Crystal	Symmetry	Case	Functional	Remark	Result
K<sub>2</sub>Si<sub>2</sub>O<sub>5</sub>	Cc, monoclinic	silicon-site aluminum, at (0.1, 0.27, 0.22), Wyckoff 4a	r2SCAN with HSE06 band edges	-	E<sub>ZPL</sub> (electron capture, initial charge 0) 4.23 eV; relaxation energy for electron capture in charge state 0 1.40 eV; ⟨ħω⟩ (e⁻ capture, initial q = 0) 65 meV; classical barrier for electron capture by multiphonon emission at a center of charge 0 1.43 eV; PL peak position for radiative electron capture by the 0 charge state 2.83 eV; free-to-bound emission linewidth at room temperature (electron capture in charge state 0) 0.77 eV
Ta<sub>9</sub>VO<sub>25</sub>	I-4, tetragonal	missing tantalum atom, Wyckoff site 8g, x = 0.12, y = 0.68, z = 1.0	r2SCAN with HSE06 band edges	further charges may be stable	E<sub>ZPL</sub> (electron capture, initial charge +2) 2.45 eV; relaxation energy for electron capture in charge state +2 2.27 eV
Ca2BiF	P21/c	interstitial Bi	r2SCAN+rVV10 with HSE06 band edges	-	E<sub>ZPL</sub> (electron capture, initial charge 0) 0.96 eV; relaxation energy for electron capture in charge state 0 0.69 eV
Ga3AlO6	R-3	Mg on Al's site	DD-RSH-CAM	-	E<sub>ZPL</sub> (electron capture, initial charge 0) 4.88 eV; relaxation energy for electron capture in charge state 0 1.71 eV; ⟨ħω⟩ (e⁻ capture, initial q = 0) 55 meV; lower-bound estimate of the Huang–Rhys parameter S for electron trapping in charge state 0 30.9; classical barrier for electron capture by multiphonon emission at a center of charge 0 1.47 eV; PL peak position for radiative electron capture by the 0 charge state 3.17 eV